DFT results

r2SCAN+rVV10 predicts that Fm-3m Ag(100) on P212121 BeO2H2(001) has a shortest distance across of 2.56 Å and an interface dipole of 0.783 eV.